Computed values

We ran r2SCAN on Ir3VLa2Ge4 (P-4m2) and found that its stiffness coefficient c11 is 196 GPa, its stiffness coefficient c12 is 102 GPa, its stiffness coefficient c13 is 121 GPa, its stiffness coefficient c33 is 194 GPa, its stiffness coefficient c44 is 56.2 GPa and its stiffness coefficient c66 is 26.5 GPa. When GaCr2V (Ama2) is calculated with r2SCAN, the stiffness coefficient c44 is 73.1 GPa, the stiffness coefficient c55 is 70.6 GPa and the stiffness coefficient c66 is 90.3 GPa. When GaPtCoSc (F-43m) is calculated with r2SCAN, the stiffness coefficient c11 is 205 GPa, the stiffness coefficient c12 is 123 GPa and the stiffness coefficient c44 is 84.9 GPa. When AuLaO2 (Immm) is calculated with r2SCAN, the stiffness coefficient c44 is 15.0 GPa, the stiffness coefficient c55 is 13.6 GPa and the stiffness coefficient c66 is 29.5 GPa. We ran r2SCAN+U on CrPrTeO6 (P-31c) and found that its stiffness coefficient c11 is 272 GPa, its stiffness coefficient c12 is 127 GPa, its stiffness coefficient c13 is 101 GPa, its stiffness coefficient c33 is 192 GPa, its stiffness coefficient c44 is 76.1 GPa and its stiffness coefficient c15 is 28.6 GPa. We ran r2SCAN on BiPd5Sc6 (Immm) and found that its stiffness coefficient c44 is 33.3 GPa, its stiffness coefficient c55 is 28.9 GPa and its stiffness coefficient c66 is 40.8 GPa. We ran r2SCAN+rVV10 and r2SCAN on Cu(C4H4N2)(SCN) (P2_1) and found that its stiffness coefficient c46 is -2.9 GPa. We ran r2SCAN on Ga4Pt2ScY (Amm2) and found that its stiffness coefficient c44 is 48.7 GPa, its stiffness coefficient c55 is 70.2 GPa and its stiffness coefficient c66 is 90.4 GPa. When Hg3Cs2I8 (Cm) is calculated with r2SCAN+rVV10 and r2SCAN, the stiffness coefficient c11 is 20.6 GPa, the stiffness coefficient c12 is 8.2 GPa, the stiffness coefficient c13 is 5.0 GPa, the stiffness coefficient c22 is 18.9 GPa, the stiffness coefficient c23 is 5.2 GPa and the stiffness coefficient c33 is 15.8 GPa. When SrP3 (C2/m) is calculated with r2SCAN, the stiffness coefficient c44 is 9.1 GPa, the stiffness coefficient c55 is 38.1 GPa, the stiffness coefficient c66 is 43.7 GPa, the stiffness coefficient c15 is -6.4 GPa, the stiffness coefficient c25 is 4.5 GPa and the stiffness coefficient c35 is 9.3 GPa. When C7H11MnN5O7 (P-1) is calculated with r2SCAN+rVV10, the stiffness coefficient c24 is -11.4 GPa, the stiffness coefficient c25 is -4.8 GPa, the stiffness coefficient c26 is -2.3 GPa, the stiffness coefficient c34 is -3.8 GPa, the stiffness coefficient c35 is -11.3 GPa and the stiffness coefficient c36 is 3.3 GPa. We ran r2SCAN on Al3Y4 (P6/mmm) and found that its stiffness coefficient c11 is 120 GPa, its stiffness coefficient c12 is 40.2 GPa, its stiffness coefficient c13 is 33.6 GPa, its stiffness coefficient c33 is 108 GPa and its stiffness coefficient c44 is 45.9 GPa. We ran r2SCAN on Ag4MgAs2 (R-3m) and found that its stiffness coefficient c11 is 108 GPa, its stiffness coefficient c12 is 98.8 GPa, its stiffness coefficient c13 is 56.1 GPa, its stiffness coefficient c33 is 82.1 GPa, its stiffness coefficient c44 is 9.0 GPa and its stiffness coefficient c14 is 5.8 GPa. We ran r2SCAN on Zn3Ni4Ti2 (C2/m) and found that its stiffness coefficient c46 is -3.1 GPa. When MgGa2O4 (Cm) is calculated with r2SCAN, the stiffness coefficient c44 is 87.0 GPa, the stiffness coefficient c55 is 83.9 GPa, the stiffness coefficient c66 is 108 GPa, the stiffness coefficient c15 is 25.2 GPa, the stiffness coefficient c25 is -30.2 GPa and the stiffness coefficient c35 is -3.5 GPa. We ran r2SCAN on Mo5Sc (Cmmm) and found that its stiffness coefficient c11 is 340 GPa, its stiffness coefficient c12 is 132 GPa, its stiffness coefficient c13 is 187 GPa, its stiffness coefficient c22 is 344 GPa, its stiffness coefficient c23 is 126 GPa and its stiffness coefficient c33 is 337 GPa.